Simulation summary

spin-polarised G0W0 from r2SCAN (with r2SCAN+U's spin-orbit coupling added) gives BaCoTeO6 (P312) (start: r²SCAN) a r2SCAN+G0W0 band gap with SOC of 2.00 eV, an exchange splitting of the conduction band edge from G0W0 on top of r2SCAN including spin-orbit coupling of 0.00 eV and an energy of the lowest unoccupied d level above the conduction band minimum (G0W0 on r2SCAN, with SOC) of 0.00 eV. spin-polarised G0W0 from r2SCAN (with r2SCAN+U's spin-orbit coupling added) predicts that NiPdO3 (R-3) (start: r²SCAN) has a r2SCAN+G0W0 band gap with SOC of 1.99 eV, an exchange splitting of the conduction band edge from G0W0 on top of r2SCAN including spin-orbit coupling of 0.00 eV and an energy of the lowest unoccupied d level above the conduction band minimum (G0W0 on r2SCAN, with SOC) of 0.00 eV.